When holes in the valence band of TeO3 (R-3c, #167) is calculated with PBEsol on HSE06 bands (remark: At their thermal speed the carriers would travel less than 0.5 nm between collisions, so transport in bands, which the calculation assumes, doesn't hold), the density of states mass of all valleys at 300 K is 9.2 m_e, the effective density of states at 300 K is 70 ×10¹⁹ per cm³, the modelled Seebeck coefficient at 1e18 per cm3 at 300 K is 700 μV/K, the modelled highest power factor at 300 K is 8.6 μW/(cm K²), the electronic permittivity is 4.30 and the static permittivity is 12.9. We ran PBEsol on HSE06 bands+SOC on holes in the valence band of CuAu-ordered InGaP2 (P-4m2, #115) and found that its density of states mass of all valleys at 300 K is 0.49 m_e, its effective density of states at 300 K is 0.86 ×10¹⁹ per cm³, its modelled Seebeck coefficient at 1e18 per cm3 at 300 K is 390 μV/K, its modelled highest power factor at 300 K is 20 μW/(cm K²), its electronic permittivity is 9.20 and its static permittivity is 11.9.